Calculated properties

Al1 O64 Si31 (C2) by r2SCAN meta-GGA -> conventional cell volume (192 atoms) 2780 Å³, volume per atom 14.48 Å³
Au1 Cu1 F6 (R-3) by r2SCAN meta-GGA -> cell volume (hexagonal axes) 313.0 Å³, number of formula units Z 3
Cl1 I3 Ti1 (P6<sub>3</sub>mc) by DFT-LDA -> unit cell volume (Z = 2) 362.1 Å³
HfMoGa (P4/nmm) by HISS -> volume of the conventional unit cell 103.5 Å³, number of atoms in the cell 6, volume per atom 17.24 Å³
Zr<sub>2</sub>CSe MAX phase (P6<sub>3</sub>/mmc) by r2SCAN meta-GGA -> unit-cell volume (8 atoms) 132.0 Å³
elemental sodium (Im-3m) by revPBE -> conventional cell volume 76.86 Å³, number of atoms in the cell 2
Hf9Ti3Os8Pd8 (C2/m) by r2SCAN meta-GGA -> unit cell volume 920.1 Å³, number of formula units Z 2
CuAu-ordered silver indium disulfide by r2SCAN+SOC -> unit-cell volume 98.13 Å³, number of formula units Z 1
Cd1 Mg1 Te3 Zn1 (P3m1) by PET-OMAD-S (machine-learned potential) -> volume of the conventional unit cell (6 atoms) 190.9 Å³, volume per atom 31.82 Å³
Ba1 Cu3 Ge2 (C2/m) by r2SCAN meta-GGA -> unit-cell volume (Z = 4) 457.0 Å³
Al4 Se11 Si2 Te3 Tl8 (P1) by r2SCAN+rVV10 -> volume of the unit cell (28 atoms) 842.8 Å³, volume per atom 30.10 Å³
ScGa2InO6 (C2/c) by MACE-MPA-0 (machine-learned potential) -> cell volume V (40 atoms) 497.9 Å³, volume per atom 12.45 Å³